First-principles data

Ag0.75Cu2.25PSe4 (space group Pmn21, #31), randomly substituted solid solution
functional: HSE06
energy gap E_g from the VBM to the CB valley at k ≈ (0, 0, 0.37): 1.27 eV